Calculated properties

We ran r²SCAN on PbSi₆ [#166] and found that its volume of the conventional unit cell (hexagonal axes, Z = 18) is 2787 Å³.
When V₄InC₂As [#187] is calculated with PET-OMat-S (machine-learned potential), the volume of the conventional unit cell is 102.0 Å³ and the number of atoms in the cell is 8.
When L10 TiGa [#123] is calculated with GGA-PBEsol, the volume of the conventional unit cell (Z = 1) is 30.23 Å³.
When RbLiFeBr4 [I-4] is calculated with r2SCAN+U+rVV10, the volume of the conventional unit cell is 478.7 Å³ and the number of formula units Z is 2.
We ran r²SCAN on Ir₁₅Ga₁₆ [#166] and found that its volume of the conventional unit cell (hexagonal axes) is 1316 Å³, its number of atoms in the cell is 93 and its volume per atom is 14.15 Å³.
We ran r²SCAN on Sr₂Ge₂Si [#98] and found that its volume of the conventional unit cell (40 atoms) is 1114 Å³.
When wurtzite-stannite Cu2CdGeS4 [Pmn21] is calculated with HSE, the volume of the conventional unit cell (16 atoms) is 322.4 Å³ and the volume per atom is 20.15 Å³.
When NiAu₈Zn₂ [#12] is calculated with r²SCAN, the volume of the conventional unit cell (Z = 2) is 357.9 Å³.